Simulation summary

We ran r²SCAN on Mn3Nb2Ti [P4/mmm, tetragonal] and found that its minimum niobium–manganese bond distance d_min is 2.61 Å and its minimum titanium–manganese bond distance d_min is 2.61 Å.

When Au5Ga2Bi2 [P-1] is calculated with r²SCAN, the minimum gold–gallium bond distance d_min is 2.52 Å and the minimum gold–bismuth bond distance d_min is 2.84 Å.

When CaSc3Pd4 [P4/mmm] is calculated with r²SCAN, the minimum scandium–palladium bond distance d_min is 2.76 Å and the minimum calcium–palladium bond distance d_min is 3.15 Å.

We ran r2SCAN+rVV10 on Cs2CaIBr3 [Immm] and found that its minimum calcium–bromine bond distance d_min is 2.82 Å, its minimum calcium–iodine bond distance d_min is 3.01 Å and its minimum cesium–bromine bond distance d_min is 3.52 Å.

When Y2MgZn [P4/mmm] is calculated with r²SCAN, the minimum yttrium–zinc bond distance d_min is 3.08 Å and the minimum yttrium–magnesium bond distance d_min is 3.33 Å.

We ran r²SCAN on La2Ru2In [C2/c] and found that its minimum lanthanum–ruthenium bond distance d_min is 2.53 Å and its minimum ruthenium–indium bond distance d_min is 2.78 Å.

When Al3PdZr3Ge2 [P-62m, hexagonal] is calculated with r²SCAN, the minimum palladium–aluminum bond distance d_min is 2.56 Å, the minimum aluminum–germanium bond distance d_min is 2.64 Å and the minimum zirconium–palladium bond distance d_min is 2.81 Å.

We ran r2SCAN+rVV10 on FeGeOSe [Pca21] and found that its minimum iron–oxygen bond distance d_min is 1.93 Å, its minimum germanium–oxygen bond distance d_min is 2.01 Å and its minimum iron–selenium bond distance d_min is 2.51 Å.

We ran r²SCAN on TcMgAcO6 [P312, trigonal] and found that its minimum technetium–oxygen bond distance d_min is 1.87 Å, its minimum magnesium–oxygen bond distance d_min is 2.04 Å and its minimum actinium–oxygen bond distance d_min is 2.52 Å.

We ran r²SCAN on Ta2Sr3O2N4 [I4/mmm, tetragonal] and found that its minimum tantalum–oxygen bond distance d_min is 1.91 Å, its minimum tantalum–nitrogen bond distance d_min is 2.05 Å, its minimum strontium–oxygen bond distance d_min is 2.51 Å and its minimum strontium–nitrogen bond distance d_min is 2.71 Å.

We ran r²SCAN on TlAu2Cs2 [C2/c, monoclinic] and found that its smallest gold–gold separation d_min is 2.90 Å, its minimum gold–thallium bond distance d_min is 2.96 Å and its minimum cesium–gold bond distance d_min is 3.58 Å.

When CdGd2Se4 [Fd-3m, cubic] is calculated with r2SCAN+rVV10, the minimum cadmium–selenium bond distance d_min is 2.66 Å and the minimum gadolinium–selenium bond distance d_min is 2.88 Å.